When SrCa<sub>2</sub>F<sub>6</sub> in No. 139 (at 600 K) is calculated with DFT (r2SCAN), the frequency below which heat is carried (50%) is 85 cm-1 and the frequency below which heat is carried (90%) is 246 cm-1.

When BaSnS<sub>3</sub> in No. 62 (at 600 K) is calculated with r2SCAN+rVV10, the frequency below which heat is carried (50%) is 42 cm-1 and the frequency below which heat is carried (90%) is 104 cm-1.